Calculated properties

| Crystal | Space group | Functional | r2SCAN Reuss-averaged bulk modulus at 300 K [GPa] |
|---|---|---|---|
| cubic ordered Hf0.5Zr0.5Ru | #225 | r2SCAN, Reuss's bound at 300 K | 195.8 |
| rhombohedral Fe4Co3 | #166 | r2SCAN, Reuss's bound at 300 K | 191.8 |